Computed values

MEAM (force field) gives Pd3Fe (I4/mmm, tetragonal) a unit cell volume of 113.9 Å³, a number of atoms in the cell of 8 and a volume per atom of 14.24 Å³. r2SCAN+D3(BJ) predicts that Ta2MoWS3Se5 (Cm, monoclinic) has a unit cell volume of 489.2 Å³ and a number of formula units Z of 2. DFT (r2SCAN) gives AgCdInPo3 (Cm, monoclinic) a unit-cell volume (Z = 2) of 453.4 Å³ and a volume per atom of 37.78 Å³. DFT (r2SCAN) predicts that KMgAs (P4/nmm, tetragonal) has a volume of the unit cell (Z = 2) of 160.3 Å³ and a volume per atom of 26.72 Å³. DFT (PBEsol) predicts that BaFeF4 (Cmc21, orthorhombic) has a unit cell volume (24 atoms) of 355.2 Å³ and a volume per atom of 14.80 Å³. DFT (r2SCAN) predicts that Gd3YO6 (Ia-3, cubic) has a unit-cell volume (Z = 8) of 1244 Å³. r2SCAN+rVV10 predicts that Ca2Mn4As3P (P4mm) has a unit cell volume of 195.4 Å³ and a number of atoms in the cell of 10. rev-vdW-DF2 gives iridium(III) selenide (R-3m, rhombohedral) a volume of the unit cell (hexagonal axes) of 602.4 Å³ and a number of atoms in the cell of 30. DFT (r2SCAN) gives calcium gallate (Pna21, orthorhombic) a volume of the unit cell of 729.1 Å³ and a number of atoms in the cell of 56. hybrid DFT (HSE06) gives Na3LiS4 (Amm2, orthorhombic) a unit cell volume of 412.9 Å³ and a number of formula units Z of 2. DFT (PBEsol) predicts that YTe (P-6m2) has a conventional cell volume of 56.67 Å³ and a number of formula units Z of 1. hybrid DFT (HSE06) predicts that CdAs2 (Pna21) has a cell volume V of 330.4 Å³ and a number of atoms in the cell of 12.